| formula | space group | system | method | remark | result |
|---|---|---|---|---|---|
| Ca2Al2O5 | Ima2 | at 600 K | r²SCAN | - | median free path (heat carriers) 9.3 nm; median speed (heat carriers) 4.5 km/s; median lifetime (heat carriers) 1.9 ps |
| chalcopyrite silver gallium sulfide | - | point defect Va$_\text{S}$ | r2SCAN with HSE06 band edges | - | emission width at 300 K (hole capture at charge -1) 0.31 eV |
| ZnRh$_2$O$_4$(100)/InP(100) stack, lattice match 2 | - | - | r2SCAN+rVV10 | - | shortest distance across 1.57 Å; interface dipole -0.909 eV |
| rhombohedral Zr$_5$Si$_2$C$_3$ | R-3m | - | r²SCAN | - | bulk modulus 168 GPa |
| hexagonal BaHf$_3$N$_4$ | P6$_3$/mmc | - | r²SCAN | - | reflectance (450 nm) 12 %; reflectance (550 nm) 30 %; reflectance (633 nm) 70 %; reflectance (650 nm) 72 % |
| hexagonal Pd$_3$In$_2$ | P6$_3$/mmc | - | r²SCAN | - | permittivity at 633 nm (ε1) -12; permittivity at 633 nm (ε2) 20 |
| hexagonal boron nitride | P6$_3$/mmc | conduction electrons | r2SCAN + spin-orbit coupling | - | Seebeck coefficient at 900 K (doping 1e+18 per cm³) -702 μV/K; Seebeck coefficient at 900 K (doping 1e+19 per cm³) -504 μV/K; Seebeck coefficient at 900 K (doping 1e+20 per cm³) -308 μV/K; Seebeck coefficient at 900 K (doping 1e+21 per cm³) -133 μV/K |
| ScAl3N4 | Amm2 | at 5 GPa | r²SCAN | - | volume 11 Å³ per atom |
| monoclinic Ni$_2$Cu$_3$Au$_2$ | C2/m | - | r²SCAN | - | volume 13 Å³ per atom |
| Cr(110)/Mg$_2$SiO$_4$(100) (olivine structure) interface | - | - | r2SCAN+rVV10 with HSE06 band edges | - | electron barrier 2.42 eV |
| Sr3YMg4 | P4/mmm | - | r²SCAN | - | nearest neighbours (Y–Mg) 3.34 Å; nearest neighbours (Sr–Mg) 3.59 Å |
| monoclinic silver lanthanum tungstate | C2/m | - | r²SCAN | - | field gradient Vzz (Ag) -8.20 ×10²¹ V/m²; field gradient's asymmetry (Ag) 0.22; field gradient Vzz (La) -7.73 ×10²¹ V/m²; field gradient's asymmetry (La) 0.11; quadrupole coupling size (La) 38.5 MHz; highest NQR line (La) 8.24 MHz |
| triclinic Bi$_6$Ti$_3$WO$_{18}$ | P1 | - | r²SCAN | - | elastic constant (C45) 0.3 GPa; elastic constant (C46) -0.7 GPa; elastic constant (C56) -4.6 GPa |
| monoclinic PbSnAt$_4$ | P2/m | - | r2SCAN+rVV10 | - | hole mass (at 14° from the normal to the bc plane) 0.44 m_e; hole mass (at 14° from c) 0.85 m_e; hole mass (along b) 1.0 m_e |
| rhombohedral BaCuF$_6$ | R-3m | - | MS-PBEl | - | net moment 0.1 μB per atom |
| SrAl4O7 | C2/c | Sm on Sr's site | r2SCAN with HSE06 band edges | further charges may be stable | emission width at 300 K (hole capture at charge 0) 0.63 eV |